{"formula": "triclinic V3Ra2HP6O22", "sg": "P-1", "xc": "r²SCAN+U", "other spins edge below the valence band top [eV]": 1.76, "other spins edge above the conduction band bottom [eV]": 1.28}
{"formula": "C18H20N4NiO6", "sg": "P-1", "xc": "r²SCAN+rVV10", "energy above hull [meV/atom]": 132, "cohesive energy [eV/atom]": 4.98, "density [g/cm³]": 1.73}
{"formula": "trigonal InZnBiF6", "sg": "P312", "xc": "r²SCAN shifted to the HSE06 gap", "onset of direct absorption at 1 per μm [eV]": 4.50, "calculated onset above band gap [eV]": 0.13, "onset of direct absorption at 10 per μm [eV]": 4.58, "direct absorption at 589 nm [per μm]": 0.00, "efficiency of an ideal solar cell 0.5 μm thick by direct absorption [%]": 0.0}
{"formula": "tetragonal InTlCuAgSe4", "sg": "I-4", "xc": "LDA", "highest zone-centre vibration of the computed cell [cm⁻¹]": 218.6, "energy of mixing from AgCuIn2Se4 and AgCuTl2Se4 in the I-42m structure [meV/atom]": 0.379}
{"formula": "wurtzite GaSb", "case": "interstitial Ga (Ga_i), at the chemical potential limit most favorable to the defect", "xc": "r²SCAN+rVV10 with HSE06 band edges", "remark": "further charges may be stable", "formation energy with Fermi level in mid gap [eV]": 1.53}
{"formula": "Sr2MgAg2", "sg": "C2/c", "xc": "r2SCAN", "mean Bader basin volume (Sr) [Å³]": 23.1, "mean Bader basin volume (Mg) [Å³]": 20.5, "mean Bader basin volume (Ag) [Å³]": 40.2}
{"formula": "monoclinic In2CaF8", "sg": "C2/m", "xc": "HSE06", "electronic permittivity": 2.12, "refractive index": 1.46, "birefringence": 0.051, "reflectance below the gap": 0.035, "electronic polarisability [Å³ per formula unit]": 10.4}
{"formula": "hexagonal Al3IrRhNiZr3", "sg": "P-6", "xc": "r2SCAN", "interband ε2 (3 eV)": 15, "interband ε2 (5 eV)": 10}